{"compound": "Sc3MnPd2", "space_group": "Pmmm", "method": "r²SCAN", "atomic volume [Å³/atom]": 18.2}